{"formula": "tetragonal Mn3CoPd12", "sg": "No. 123", "xc": "r2SCAN meta-GGA", "E_hull [meV/atom]": 15, "cohesive energy (E_coh) [eV atom⁻¹]": 4.24, "electronic density of states at the Fermi level N(E_F) [per eV per atom]": 0.81, "unenhanced Sommerfeld coefficient γ [mJ/(mol K²)]": 30.6, "crystal density [g/cm3]": 10.6}
{"formula": "cubic VCoNiAl", "sg": "No. 216", "xc": "r2SCAN meta-GGA", "E_hull [meV/atom]": 33, "cohesive energy (E_coh) [eV atom⁻¹]": 4.82, "electronic density of states at the Fermi level N(E_F) [per eV per atom]": 0.81, "unenhanced Sommerfeld coefficient γ [mJ/(mol K²)]": 7.64, "crystal density [g/cm3]": 6.78}
{"formula": "hexagonal Ba4SrAl5Sn", "sg": "No. 187", "xc": "r2SCAN meta-GGA", "E_hull [meV/atom]": 0.0, "cohesive energy (E_coh) [eV atom⁻¹]": 3.28, "electronic density of states at the Fermi level N(E_F) [per eV per atom]": 0.24, "unenhanced Sommerfeld coefficient γ [mJ/(mol K²)]": 6.2, "crystal density [g/cm3]": 4.25, "SOC-corrected formation energy [eV atom⁻¹]": -0.447}
{"formula": "Sc4TaRh5", "sg": "P4/mmm", "xc": "r2SCAN meta-GGA", "E_hull [meV/atom]": 49, "cohesive energy (E_coh) [eV atom⁻¹]": 6.04, "electronic density of states at the Fermi level N(E_F) [per eV per atom]": 0.54, "unenhanced Sommerfeld coefficient γ [mJ/(mol K²)]": 12.8, "crystal density [g/cm3]": 8.82, "SOC-corrected formation energy [eV atom⁻¹]": -0.915}